When Rb3Pa2Se5Cl2 (I4/mmm) is calculated with r2SCAN+rVV10, the net magnetic moment is 0.00 μB/atom. We ran r2SCAN on tetragonal HgCaF4 (P4/mmm) and found that its mean electron effective mass is 0.52 m_e. We ran r2SCAN+U on rhombohedral VCrGa2O6 (R3) and found that its isochoric specific heat at 298 K is 0.542 J/(g K). We ran SevenNet-l3i5 (machine-learned potential) on tetragonal BiLa2O2 (I4/mmm) (+1.6% biaxial strain parallel to (001)) and found that its lowest optical phonon at the zone centre (negative if imaginary) is 49.92 cm⁻¹. We ran r2SCAN+rVV10 with HSE06 band edges on Mg on Y's site in YPSe3S (P-1) (remark: further charges may be stable) and found that its transition level above valence band (0/-1) is 0.85 eV and its transition level below conduction band (0/-1) is 1.29 eV. When tetragonal IrCo2Y5 (I4/mcm) is calculated with r2SCAN, the theoretical band gap with spin-orbit coupling is 0.00 eV. When monoclinic ZnPd3Ni (C2/m) is calculated with r2SCAN, the volume is 13.8 Å³/atom. When monoclinic Rh7V3 (C2/m) is calculated with PBEsol, the elastic Debye temperature is 509.1 K.